Computed values

| Crystal | Space group | Functional | DOS(EF) [per eV per atom] |
|---|---|---|---|
| RuIrGa2 | P4/mmm | DFT (r2SCAN) | 0.33 |
| Sc6CBi2 | Fm-3m | DFT (r2SCAN) | 0.58 |
| BaAuIn2Al | I4mm | DFT (r2SCAN) | 0.42 |
| Ba2RhPd | P21/m | DFT (r2SCAN) | 0.62 |
| Mg4Pd5Sb4 | R3m | DFT (r2SCAN) | 0.37 |
| RuRhPt2 | I-4m2 | DFT (r2SCAN) | 1.05 |
| spinel CuIr2S4 | - | DFT (r2SCAN) | 0.56 |
| Ta4CoP | I422 | DFT (r2SCAN) | 0.32 |